Computed values

hybrid DFT (HSE06) run on frohbergite (iron ditelluride), (101) surface plane, Te-terminated, with Fe beneath, from the bulk band edges finished: E_vac − E_CBM = 3.66 eV
DFT (r2SCAN) run on tetragonal SnGaIn2Ag (P4/nmm) finished: density of states at the Fermi energy including spin-orbit interaction = 0.40 per eV per atom
HSEsol+SOC run on hexagonal InAg3 (P63/mmc), using the Pd3In cell parameters finished: density of states N(E) averaged over approximately E_F ± 0.2 eV = 0.258 states/eV per atom
r²SCAN+rVV10 run on TiTc (110) [Pm-3m]/InGaSb2 (100) [P-4m2] [zincblende (110)] (remark: this method failed a lab check: work of separation) finished: W_sep = 2.62 J m-2
DFT (r2SCAN) run on tetragonal Cr5B3 (I4/mcm) finished: bulk elastic modulus = 311 GPa
DFT (r2SCAN) run on (001) tetragonal Rh2UGe2 surface (I4/mmm), terminated by a half layer of U, with Ge beneath finished: isotropic surface stress f (tensile positive) = 1.4 N/m
DFT (r2SCAN) run on (112) tetragonal Cu2CaSi2 surface (I4/mmm) finished: vacuum work function = 4.28 eV
r²SCAN+rVV10 shifted to the HSE06 gap run on triclinic C22H24N2O18 (P-1) finished: index of refraction at 34° to the b-axis for a wavelength of 589 nm = 1.56, principal refractive index at 589 nm (axis inclined 51° to c) = 1.85, principal refractive index at 589 nm (axis inclined 39° to c) = 1.90
r²SCAN+rVV10 run on orthorhombic HgPrRbTe3 (Cmcm) finished: mean atomic volume = 36.4 Å3/atom
DFT (r2SCAN) run on hexagonal Rh6LaSb4 (P-6m2) finished: Fermi-level density of states = 0.52 per eV per atom
DFT (r2SCAN) run on Zr4B2SnGe (P-6m2) finished: density of states N(E) averaged over approximately E_F ± 0.2 eV = 0.289 states/eV per atom
DFT (r2SCAN) run on Al3BAs3Sb (Amm2), -2% uniaxial strain along [001] finished: strain energy = 2.609 meV atom⁻¹, uniaxial stress (tension positive) = -1.868 GPa